Calculated properties

chalcopyrite BeGeAs$_2$ by MPB, on r2SCAN with the gap of HSE06 (remark: the shortest wavelength that was tried) → shortest wavelength at which a waveguide's dispersion is anomalous 1063 nm
thortveitite-type Sc$_2$Si$_2$O$_7$ by MPB, on r2SCAN with the gap of HSE06 → shortest wavelength at which a waveguide's dispersion is anomalous 592 nm